DFT results

[r²SCAN] Pd3Zn2 (No. 65), spin-orbit: if heavy: electrical resistivity due to phonon scattering at 300 K along the least resistive direction = 7.06 uOhm cm, maximum-to-minimum directional resistivity ratio = 1.71, Ziman resistivity ρ_e-ph at T = 77 K (r²SCAN plus SOC correction, if any) = 1.85 uOhm cm, phonon-limited TCR at 300 K (r2SCAN, including any SOC correction) = 0.348 % per K, Drude relaxation time at 300 K (r2SCAN, with any spin-orbit correction) = 20.5 fs, plasma frequency ω_p (r²SCAN, with any spin-orbit correction) = 5.05 eV